Simulation summary

According to r2SCAN, Al2AsP (P3m1, trigonal) (+2.4% (0001) biaxial strain) (remark: without LO-TO splitting) has a highest optical phonon frequency at Γ of 410 cm⁻¹.
According to r2SCAN with HSE06 band edges, interstitial oxygen (O_i) in InSbO4 (indium antimonate) (P21/c, monoclinic) (remark: further charges may be stable) has a zero-phonon line energy E_ZPL for capture of an electron by the defect with charge +1 of 1.78 eV and a structural relaxation energy after a defect of charge +1 captures an electron of 1.53 eV.